Computed values

When CaAg2(CO3)2 (P-1) (compare: mixture) is calculated with BEEF-vdW (remark: relaxed again to a volume 10% larger than its try's), the BEEF-vdW formation energy is -1.459 eV/atom, the formation energy uncertainty from the BEEF-vdW ensemble is 0.147 eV/atom, the spread of ΔE = E − E(competing-phase mixture) is 9 meV per atom and the proportion of ensemble members predicting it to be more stable than the competing-phase mixture is 4 %.